DFT results

* MgFeW$_2$N$_4$ in P2$_1$/m: DFT-r2SCAN states at the Fermi level per eV per atom of its element (Fe 3d) 0.39, states at the Fermi level per eV per atom of its element (W 5d) 0.071, states at the Fermi level per eV per atom of its element (N 2p) 0.028